Calculated properties

With r²SCAN+U, we obtain for BaCoTeO6 (#15) a total magnetic moment of 0.00 μB/formula unit.
Calculations on LiAgMgZn3Al2O8 (#3) with r2SCAN yield a total magnetic moment of 0.00 μB/formula unit.
Calculations on MgV2F12 (#122) with r2SCAN yield a total magnetic moment of 0.00 μB/formula unit.
With r2SCAN, we obtain for Ca7RhN6 (#72) a total magnetic moment of 0.00 μB/formula unit.
Calculations on BaMnPtO6 (P312) with r2SCAN (remark: other calculations of this phase find no net moment) yield a total magnetic moment of 1.00 μB/formula unit.
Calculations on Cu2AlGa3O8 (#166) with v2-sregTM (remark: another spin order may be lower) yield a total magnetic moment of 2.00 μB/formula unit.
Calculations on ZrSeS (P3m1) with HSE06+D3 yield a total magnetic moment of 0.00 μB/formula unit.
Calculations on Co4Fe8Te3Se9 (#6) with r2SCAN yield a total magnetic moment of 0.00 μB/formula unit.
With r²SCAN+U, we obtain for NaFe2O3 (P2) a total magnetic moment of 0.00 μB/formula unit.
Calculations on Mg2Ir3Ga (#164) with r2SCAN yield a total magnetic moment of 0.00 μB/formula unit.
Calculations on ZnInPS (R3m) with HSE06+D3 yield a total magnetic moment of 0.00 μB/formula unit.
Calculations on CdTi(BO3)2 (#148) with r2SCAN yield a total magnetic moment of 0.00 μB/formula unit.
With HSE06, we obtain for CsVBr3 (#194) a total magnetic moment of 0.00 μB/formula unit.
With r2SCAN, we obtain for Nb9Zn3Ga2C4 (#187) a total magnetic moment of 0.00 μB/formula unit.
Calculations on Sc4MnRu (#59) with PBEsol (remark: another spin order may be lower) yield a total magnetic moment of 2.35 μB/formula unit.
Calculations on PbSe2 (#164) with HSE06+D3 yield a total magnetic moment of 0.00 μB/formula unit.